Simulation summary

Q: What does r²SCAN+rVV10 give for CaPb2Cl6 (I4/mmm)?
A: The volume is 27.0 Å^3/atom.

Q: What does HSE give for CaBeSbH (P3m1)?
A: The volume is 17.2 Å^3/atom.